First-principles data

| Compound | Space group | Functional | Result |
|---|---|---|---|
| Nb5Ga3 | I4/mcm | r2SCAN | ΔE_hull 21 meV atom⁻¹; cohesive energy of the solid 5.49 eV/atom; density of states at the Fermi energy 0.56 per eV per atom; band value of the electronic specific heat coefficient 10.48 mJ/(mol K²); crystallographic density D_x 8.27 g/cm3 |
| orthorhombic Mo3 V1 W1 | No. 63 | r2SCAN | ΔE_hull 7 meV atom⁻¹; cohesive energy of the solid 5.99 eV/atom; density of states at the Fermi energy 0.42 per eV per atom; band value of the electronic specific heat coefficient 4.95 mJ/(mol K²); crystallographic density D_x 11.42 g/cm3; formation energy with SOC -0.082 eV/atom |
| tetragonal As1 Bi5 La8 | No. 82 | r2SCAN+rVV10 | ΔE_hull 35 meV atom⁻¹; cohesive energy of the solid 4.73 eV/atom; density of states at the Fermi energy 0.91 per eV per atom; band value of the electronic specific heat coefficient 30.0 mJ/(mol K²); crystallographic density D_x 8.00 g/cm3; formation energy with SOC -1.170 eV/atom |
| monoclinic Nb2 Pt1 S2 Se4 | No. 12 | r2SCAN+rVV10 | ΔE_hull 36 meV atom⁻¹; cohesive energy of the solid 4.93 eV/atom; density of states at the Fermi energy 0.16 per eV per atom; band value of the electronic specific heat coefficient 3.33 mJ/(mol K²); crystallographic density D_x 6.56 g/cm3; formation energy with SOC -0.857 eV/atom |
| cubic Co2 N1 Ta4 | No. 227 | r2SCAN | ΔE_hull 0.0 meV atom⁻¹; cohesive energy of the solid 7.18 eV/atom; density of states at the Fermi energy 0.49 per eV per atom; band value of the electronic specific heat coefficient 8.05 mJ/(mol K²); crystallographic density D_x 14.75 g/cm3; formation energy with SOC -0.602 eV/atom |
| tetragonal Pt1 Rh2 Zn1 | No. 119 | r2SCAN | ΔE_hull 50 meV atom⁻¹; cohesive energy of the solid 4.77 eV/atom; density of states at the Fermi energy 0.79 per eV per atom; band value of the electronic specific heat coefficient 7.40 mJ/(mol K²); crystallographic density D_x 13.83 g/cm3; formation energy with SOC -0.261 eV/atom |
| tetragonal Au4 Mg1 Mn1 | No. 123 | r2SCAN | ΔE_hull 9 meV atom⁻¹; cohesive energy of the solid 3.49 eV/atom; density of states at the Fermi energy 0.31 per eV per atom; band value of the electronic specific heat coefficient 4.38 mJ/(mol K²); crystallographic density D_x 13.97 g/cm3; formation energy with SOC -0.388 eV/atom |
| monoclinic Ag3 In2 Sc4 | No. 12 | r2SCAN | ΔE_hull 80 meV atom⁻¹; cohesive energy of the solid 3.61 eV/atom; density of states at the Fermi energy 0.57 per eV per atom; band value of the electronic specific heat coefficient 12.06 mJ/(mol K²); crystallographic density D_x 6.59 g/cm3 |
| trigonal Cr5 Se8 | No. 164 | r2SCAN | ΔE_hull 23 meV atom⁻¹; cohesive energy of the solid 3.68 eV/atom; density of states at the Fermi energy 0.28 per eV per atom; band value of the electronic specific heat coefficient 8.7 mJ/(mol K²); crystallographic density D_x 5.62 g/cm3 |
| orthorhombic Ce1 In2 | No. 74 | r2SCAN | ΔE_hull 0.0 meV atom⁻¹; cohesive energy of the solid 3.51 eV/atom; density of states at the Fermi energy 0.48 per eV per atom; band value of the electronic specific heat coefficient 3.42 mJ/(mol K²); crystallographic density D_x 7.37 g/cm3 |
| monoclinic Ir2 Ni4 Sr3 | No. 12 | r2SCAN | ΔE_hull 33 meV atom⁻¹; cohesive energy of the solid 4.39 eV/atom; density of states at the Fermi energy 0.58 per eV per atom; band value of the electronic specific heat coefficient 12.33 mJ/(mol K²); crystallographic density D_x 8.13 g/cm3; formation energy with SOC -0.142 eV/atom |
| LaIrGa4 | Cmcm | r2SCAN | ΔE_hull 49 meV atom⁻¹; cohesive energy of the solid 4.41 eV/atom; density of states at the Fermi energy 0.31 per eV per atom; band value of the electronic specific heat coefficient 4.32 mJ/(mol K²); crystallographic density D_x 8.78 g/cm3; formation energy with SOC -0.667 eV/atom |
| CrFe4 | Fmmm | r2SCAN | ΔE_hull 99 meV atom⁻¹; cohesive energy of the solid 4.33 eV/atom; density of states at the Fermi energy 0.67 per eV per atom; band value of the electronic specific heat coefficient 7.90 mJ/(mol K²); crystallographic density D_x 7.92 g/cm3 |
| orthorhombic Er3 Ga8 Rh3 | No. 71 | r2SCAN | ΔE_hull 39 meV atom⁻¹; density of states at the Fermi energy 0.51 per eV per atom; band value of the electronic specific heat coefficient 16.7 mJ/(mol K²); crystallographic density D_x 9.27 g/cm3 |
| trigonal Ni2 S3 Se1 | No. 164 | r2SCAN+rVV10 | ΔE_hull 85 meV atom⁻¹; cohesive energy of the solid 3.97 eV/atom; density of states at the Fermi energy 0.41 per eV per atom; band value of the electronic specific heat coefficient 5.82 mJ/(mol K²); crystallographic density D_x 5.00 g/cm3 |
| tetragonal As2 La1 Pd1 | No. 129 | r2SCAN | ΔE_hull 101 meV atom⁻¹; cohesive energy of the solid 4.46 eV/atom; density of states at the Fermi energy 0.90 per eV per atom; band value of the electronic specific heat coefficient 8.52 mJ/(mol K²); crystallographic density D_x 7.48 g/cm3 |